Crystal & Symmetry & Method & Density of electronic states at ε$_{F}$ [per eV per atom] \\
\hline
orthorhombic AuSe$_{2}$ & Pma2 & r2SCAN & 0.042 \\